Formula	Symmetry	Theory	Result
CrV2MoN4	P-3m1	PET-OMAD-S (machine-learned potential)	unit cell volume (Z = 1) 68.68 Å³
AgCsF6Ge	P312	PBEsol+D3(BJ)	unit cell volume (Z = 1) 172.3 Å³
Al4AsInP4	R3m	GFN1-xTB (tight binding)	unit cell volume (hexagonal axes) 671.2 Å³; number of formula units Z 3
AlCr7Ta3V	P3m1	r²SCAN	cell volume 162.8 Å³; number of atoms in the cell 12; volume per atom 13.57 Å³